Calculated properties

formula; symmetry; method; result
Ge2Hf2OTe; P4mm; GGA-PBE; "unit-cell volume (Z = 1) 111.6 Å³; volume per atom 18.59 Å³"
NaSbO3; R3c; GGA-PBEsol; "unit cell volume (hexagonal axes) 368.7 Å³; number of formula units Z 6"
CuFeCl4; Cmmm; GGA-PBEsol; "unit-cell volume (Z = 2) 241.8 Å³; volume per atom 20.15 Å³"
Au2GeO3; Cc; SevenNet-l3i5 (machine-learned potential); "cell volume (24 atoms) 384.6 Å³; volume per atom 16.02 Å³"